crystal  symmetry  method  result
Sc4Fe2AlSi3  Cm  r²SCAN  conventional cell volume (Z = 2) 340.2 Å³
RbIrBiO6  P312  MACE-MPA-0 (machine-learned potential)  volume of the unit cell (9 atoms) 174.0 Å³
KRh2B2H  P4/mmm  r²SCAN  unit-cell volume (12 atoms) 180.7 Å³; volume per atom 15.06 Å³
hexagonal close-packed cesium  -  GGA-PBEsol  volume of the unit cell 217.0 Å³; number of atoms in the cell 2